DFT results

CoSn17Se35F in Cm / r2SCAN+rVV10 / bulk modulus of elasticity 32 GPa / shear modulus 19 GPa / Young's modulus 48 GPa
NaBP2O7 in Pcca / r2SCAN+rVV10 / bulk modulus of elasticity 30 GPa / shear modulus 25 GPa / Young's modulus 59 GPa
PaZrTc2 in Fm-3m / DFT (r2SCAN) / bulk modulus of elasticity 170 GPa / shear modulus 40 GPa / Young's modulus 111 GPa
Li4Ni3Zn3 in R3m / DFT (r2SCAN) / bulk modulus of elasticity 81 GPa / shear modulus 32 GPa / Young's modulus 85 GPa
Nb3B4 in Immm / DFT (r2SCAN) / bulk modulus of elasticity 284 GPa / shear modulus 214 GPa / Young's modulus 513 GPa
Na2ZnSiSe4 in I-42m / r2SCAN+rVV10 / bulk modulus of elasticity 34 GPa / shear modulus 17 GPa / Young's modulus 44 GPa
Cs2NaInF6 in Fm-3m / DFT (r2SCAN) / bulk modulus of elasticity 41 GPa / shear modulus 22 GPa / Young's modulus 56 GPa
KTlTe2 in I-4 / r2SCAN+rVV10 / bulk modulus of elasticity 23 GPa / shear modulus 8 GPa / Young's modulus 22 GPa